In experiments on In0.5Ga0.5P (alloy), the band gap is 1.99 eV (13 K, direct). r2SCAN+D3(BJ) gives InGaP2 in P-4m2 (remark: doubtful: the cell may not be fully relaxed) a calculated widest gap near the Fermi level of 1.464 eV and a calculated gap between filled and empty levels of 1.464 eV.